C7H12N2Cl2 (space group Cmcm) by HSE06+D3 => unit-cell volume 970.6 Å³, number of formula units Z 4
Ti-Ru-Al compound Ti6Ru7Al16 (space group Fm-3m) by r²SCAN => unit cell volume 1760 Å³, number of formula units Z 4
Sr-Co-Al compound SrCoAl4 (space group Pmma) by r²SCAN => cell volume V (Z = 2) 225.4 Å³
CrNi (space group Pm-3m) by r2SCAN-L => volume of the unit cell (Z = 1) 24.42 Å³, volume per atom 12.21 Å³
TiVS3Se (space group Pm) by rVV10 => conventional cell volume (6 atoms) 116.8 Å³
thallium barium iron oxide (TlBa2FeO5) (space group C2/c) by r2SCAN+U => cell volume V (36 atoms) 605.2 Å³, volume per atom 16.81 Å³
Sr-Ca-Pt-Al compound SrCaPt2Al6 (space group Amm2) by OFR2 => unit cell volume 398.6 Å³, number of atoms in the cell 20, volume per atom 19.93 Å³
titanium vanadium nitride (Ti4V3N7) (space group C2/m) by GFN1-xTB (tight binding) => conventional cell volume 233.4 Å³, number of atoms in the cell 28
Ba3Y4O9 (space group R32) by r2SCAN+rVV10 => conventional cell volume (hexagonal axes, Z = 3) 810.2 Å³
thallium gallium selenide (TlGaSe2) (space group I4/mcm) by r2SCAN+rVV10 => cell volume V (16 atoms) 414.6 Å³
sodium silver selenide (NaAgSe) (space group F-43m) by PET-OMAD-S+D3(BJ) (machine-learned potential) => volume of the unit cell 252.2 Å³, number of formula units Z 4
PtNi2Cu2Al5 (space group P3m1) by EAM (force field) => cell volume V (10 atoms) 152.6 Å³
hafnium thallium carbide (Hf3Tl2C2) (space group P-3m1) by r²SCAN => unit cell volume 124.0 Å³, number of formula units Z 1
barium calcium cadmium arsenide (BaCaCd4As4) (space group Cmmm) by GGA-PBEsol => volume of the conventional unit cell 487.1 Å³, number of atoms in the cell 20
Sn3Ge3Se2Te4 (space group Cm) by rev-vdW-DF2 => volume of the conventional unit cell 682.8 Å³, number of atoms in the cell 24
V-Co-Rh compound V3Co2Rh3 (space group Pmmm) by r²SCAN => unit cell volume 101.8 Å³, number of formula units Z 1
VPd5 (space group Cmmm) by GGA-PBEsol => unit-cell volume (Z = 2) 170.4 Å³
MnRuAuAl (space group F-43m) by PET-OMat-S (machine-learned potential) => unit cell volume 236.3 Å³, number of atoms in the cell 16
antifluorite Rh2P by MS2 => unit cell volume 167.6 Å³, number of formula units Z 4
In2GaAlN4 (space group P3m1) by GFN1-xTB (tight binding) => unit cell volume 119.9 Å³, number of formula units Z 1
ZrAl8C7 (space group R-3m) by r²SCAN => cell volume V (hexagonal axes) 559.7 Å³, number of atoms in the cell 48
Co2AlSiGe2 (space group P-4m2) by r²SCAN => unit-cell volume (Z = 1) 83.62 Å³
Ta-W compound TaW7 (space group Cmmm) by MACE-MPA-0 (machine-learned potential) => cell volume V 260.7 Å³, number of formula units Z 2
bismuthinite (Bi2S3) by SCAN+rVV10 => conventional cell volume (Z = 4) 502.3 Å³, volume per atom 25.11 Å³
Ti-Ru compound TiRu7 (space group Fm-3m) by r²SCAN => cell volume 441.6 Å³, number of formula units Z 4
In2Ga2AlAs4P (space group Cm) by GGA-PBEsol => unit cell volume 484.4 Å³, number of atoms in the cell 20
silver iridium oxide (Ag2Ir2O5) (space group C2/m) by r²SCAN => cell volume (Z = 4) 538.2 Å³
magnesium lutetium bismuth oxide (Mg2LuBiO6) (space group R3) by MACE-MPA-0 (machine-learned potential) => volume of the unit cell (hexagonal axes) 373.0 Å³, number of formula units Z 3, volume per atom 12.43 Å³
WSTe (space group P63mc) by DFT-LDA => cell volume V (6 atoms) 120.1 Å³
Rb3Ag2HAs4O14 (space group P-1) by r²SCAN => cell volume (24 atoms) 399.8 Å³
Ta-Mo compound TaMo2 (space group P-3m1) by AM05 => cell volume 47.73 Å³, number of atoms in the cell 3
indium gallium aluminum sulfide (In2GaAlS6) (space group P-6m2) by PBE+D3(BJ)-ATM => volume of the conventional unit cell (10 atoms) 208.5 Å³, volume per atom 20.85 Å³